DFT results

monoclinic Cd$_{2}$Si$_{2}$SbAs$_{3}$ in No. 5, (40-1) slab by r2SCAN+rVV10 -> surface energy per unit area 0.76 J/m2